Simulation summary

[r2SCAN+DMFT at 600 K with a fixed double counting] Cu1 Fe1 Ni2 (space group P4/mmm, No. 123), double counting: fixed, bands: r2scan, kelvin: 600: share of the density of states projected onto magnetic ions at the poorer gap edge in dynamical mean-field theory (0 if there is no gap or a wide band sets it) = 0.00 %, DMFT lasting moment m averaged over the Fe sites = 2.53 Bohr magnetons
[r2SCAN+DMFT at 600 K with a fixed double counting] Hf2 K3 Mg1 Te10 Ti2 (space group P-1, No. 2), double counting: fixed, bands: r2scan, kelvin: 600: share of the density of states projected onto magnetic ions at the poorer gap edge in dynamical mean-field theory (0 if there is no gap or a wide band sets it) = 0.00 %